DFT results

C₁₄H₁₀FNO₂ (P2₁, no. 4) was studied in r2SCAN+rVV10 shifted to the HSE06 gap, where its direct absorption onset at α = 1 μm⁻¹ equals 3.82 eV, its calculated absorption threshold measured from the band-gap energy equals 0.34 eV, its direct absorption onset at α = 10 μm⁻¹ equals 3.83 eV, its direct optical absorption coefficient α at λ = 589 nm equals 0.00 per μm and its limiting efficiency of a 0.5-micrometre-thick solar cell based on the direct absorption spectrum equals 0.2 %.
the (010) Ni(VO)₂(PO₄)₂ surface (P2₁/c, no. 14) (outermost layer P, subsurface NiO₄, from the bulk band edges) was studied in r2SCAN+U, where its CBM depth below vacuum equals 4.78 eV.
Within r²SCAN, Sc₂IrPd₃Sn₄ (P4̄m2, no. 115) is found to have a D(EF) with spin-orbit interaction of 0.62 per eV per atom.
Within r2SCAN+rVV10, C8H4FNO2 (P21/c) is found to have a formation energy from the elements of -0.32 eV per atom.
Sc₅CoPd₂ (Pbam, no. 55) was studied in r²SCAN, where its ħω_p equals 1.97 eV, its r.m.s. Fermi speed equals 2.15 ×10⁵ m/s, its ρλ equals 29.4 ×10⁻¹⁶ Ω m², its ħω_p,min equals 1.53 eV, its largest principal plasma frequency equals 2.54 eV and its resistivity–mean free path product along the best axis equals 18.4 ×10⁻¹⁶ Ω m².
Within r2SCAN with spin–orbit coupling, electrons as charge carriers in Ga₄SnO₈ (C2/m, no. 12) is found to have a thermopower at 300 K for a doping level of 1e+18 cm⁻³ of -330 μV K⁻¹, a thermopower at 300 K for a doping level of 1e+19 cm⁻³ of -149 μV K⁻¹ and a thermopower at 300 K for a doping level of 1e+20 cm⁻³ of -40 μV K⁻¹.
SrSnC (P2₁/m, no. 11) was studied in r²SCAN, where its ρ_calc equals 4.82 g/cc, its decomposition energy (negative if stable) equals 12 meV/atom, its cohesive energy Ec equals 4.74 eV per atom and its density of states at the Fermi level equals 0.26 per eV per atom.
Ti₄GaAlN₂ (P6̄m2, no. 187) was studied in r²SCAN, where its average volume per atom equals 13.0 Å³ per atom.
Within r2SCAN+rVV10, R-3c Fe2O3(0001) on P3121 AlPO4(0001) is found to have a shortest film–substrate distance of 1.74 Å and an interface dipole potential of -3.86 eV.
Within r2SCAN shifted to the HSE06 gap, Be₂Ge₂AsP₃ (C2, no. 5) is found to have a refractive index in the long-wavelength limit of 3.10, an ε_inf of 9.59, a refractive index at 589 nm of 3.42, a Δn(λ → ∞) of 0.052, an optical anisotropy Δn (589 nm) of 0.085 and a direct absorption onset at α = 1 μm⁻¹ of 2.74 eV.
ZrTe3 (Cmcm) was studied in r2SCAN+rVV10, where its layer thickness between outermost atomic planes equals 6.78 Å, its basal spacing of the crystal equals 10.27 Å and its distance of closest approach between atoms of different layers equals 4.03 Å.
Zr₂Pt₂GaSb (I4̄2d, no. 122) (at p = 4 GPa) was studied in PET-MAD-S 1.6 (machine-learned potential), where its lowest q = 0 optical phonon frequency ν_opt (minus sign if imaginary) equals 95.65 cm-1.
CuInSnSe₄ (I4̄, no. 82) was studied in r2SCAN+rVV10, where its upper limit of the phonon spectrum equals 238 cm-1, its maximum ωLO(Γ) equals 238 cm-1, its first moment of the normalized phonon density of states equals 137 cm-1, its Debye temp. (from avg. phonon frequency) equals 264 K, its widest phononic band gap equals 16 cm-1 and its phonon zero-point energy EZP equals 25.6 meV/atom.
Na₂CoSi₄O₁₀ (P1̄, no. 2) was studied in r2SCAN+U, where its 3d-projected electron count per Co site in the occupied bands equals 7.2, its barycentre of the filled part of the Co 3d band referenced to the valence band edge Ev equals -2.30 eV, its 3p-projected electron count per Si site in the occupied bands equals 0.9, its barycentre of the filled part of the Si 3p band referenced to the valence band edge Ev equals -5.91 eV, its 2p-projected electron count per O site in the occupied bands equals 5.2 and its barycentre of the filled part of the O 2p band referenced to the valence band edge Ev equals -4.01 eV.
Within r2SCAN+U, CrTiF₆ (P1̄, no. 2) is found to have a magnetization M of 0.00 μB per atom.
Within r²SCAN, Ca₂YTaO₆ (I4/m, no. 87) is found to have an E above hull of 89 meV/atom, a cohesive energy Ec of 6.71 eV per atom, a ρ_calc of 5.53 g/cc and a DFT+SOC formation energy of -3.385 eV per atom.
GaHfF₅ (C2/c, no. 15) was studied in r2SCAN with spin–orbit coupling, where its r2SCAN+SOC band gap equals 4.43 eV.
Within r²SCAN, Mg₂NbPd₃Sb₃ (Cc, no. 9) is found to have an energy separation between the two highest valence bands of 0.03 eV.
CaRh₄O₈ (R3̄m, no. 166) was studied in r²SCAN, where its real part of the dielectric constant at a wavelength of 633 nm equals 5.3 and its Im(ε) at 633 nm equals 0.64.
Cs₂Te₃ (Cmc2₁, no. 36) (-2% [100] uniaxial strain) was studied in AM05, where its CBM effective mass equals 0.49 mₑ.
Within r²SCAN, PrSb₅O₁₂ (R3̄m, no. 166) is found to have an average volume per atom of 14.0 Å³ per atom.
Within GGA-PBEsol, the (100) HfGeO₄ surface (P4̄2₁m, no. 113) (t_film = 6.9 Å) is found to have a surface ionisation energy of 7.61 eV.
Within r2SCAN+rVV10, C₁₈H₂₀N₄ (P1̄, no. 2) is found to have a C44 of 6.2 GPa, a C55 of 10.9 GPa, a C66 of 6.7 GPa, a C14 of 0.4 GPa, a C15 of 4.1 GPa and a C16 of 0.5 GPa.
Within rVV10, KrCl₂ (P4₂/mnm, no. 136) is found to have an elastic constant C11 of 8.62 GPa, an elastic constant C12 of 9.74 GPa, an elastic constant C13 of -1.02 GPa, an elastic constant C33 of 12.67 GPa and an elastic constant C44 of -0.52 GPa.